Calculated properties

DFT-PBEsol predicts that TlPdF3 (No. 221) has a volume of 15.4 Å³ per atom. r²SCAN+rVV10 with HSE06 band edges gives Sr on the K site in K2AgSb (No. 63) a (0/+1) thermodynamic transition level above the valence band edge of 1.64 eV and a (0/+1) thermodynamic transition level below the conduction band edge of 0.05 eV. rev-vdW-DF2 gives ordered WS0.75Se1.25 (No. 6) (biaxial ε∥ = +0.8%, (001) plane) a volume of 19.8 Å³ per atom. PET-OMat-S (machine-learned potential) gives CaScAu2Pb2 (No. 164) (remark: without LO-TO splitting) an ω_max(Γ) of 177 cm⁻¹.